V₆Sr₉NaO₂₅ (space group P3, No. 143) was studied in r2SCAN+U (remark: the magnetic order is undecided), where its net magnetic moment μ equals 0.02 μB per atom.

The (010) surface of Ca35WN12Te18 (space group P1) was studied in r2SCAN+rVV10 (remark: may be polar), where its surface energy equals 0.86 J/m^2.

Sc₈P₃OS₄ (space group R-3m, No. 166) was studied in r2SCAN, where its imaginary part of the interband dielectric function at 0.5 eV equals 33, its imaginary part of the interband dielectric function at 0.75 eV equals 11, its imaginary part of the interband dielectric function at 1 eV equals 8.2, its imaginary part of the interband dielectric function at 1.25 eV equals 6.3, its imaginary part of the interband dielectric function at 1.5 eV equals 4.2 and its imaginary part of the interband dielectric function at 2 eV equals 2.9.

VTa₉O₂₅ (space group I-4, No. 82) was studied in r2SCAN, where its root-mean-square displacement of Ta along one axis at 298 K equals 0.061 Å, its root-mean-square displacement of V along one axis at 298 K equals 0.067 Å and its root-mean-square displacement of O along one axis at 298 K equals 0.091 Å.

Within r2SCAN, Rh₃NiV₂ (space group Cmmm, No. 65) is found to have a real relative permittivity (n² − k²) at 633 nm of -8.2 and an imaginary part of the dielectric constant at a wavelength of 633 nm of 49.

Within LDA, CdPb₂O₂I₂ (space group C2/m, No. 12) is found to have a lowest optical phonon frequency at Γ (imaginary shown as negative) of 48.97 cm^-1.

Within r2SCAN with HSE06 band edges, Au2Bi on 4H-SiC(0001) (remark: this method failed its lab check) is found to have a φBn of 1.44 eV and a φBp of 1.70 eV.

NpCrK₂Te₄ (space group P2/m, No. 10) was studied in r2SCAN+rVV10, where its ħω_p equals 1.08 eV, its rms electron group velocity at EF equals 2.68 ×10⁵ m/s, its electrical resistivity times electron MFP equals 120 ×10⁻¹⁶ Ω m², its lowest Drude plasma frequency equals 0.54 eV, its maximum Drude plasma frequency equals 1.63 eV and its resistivity–mean free path product along the best axis equals 58.5 ×10⁻¹⁶ Ω m².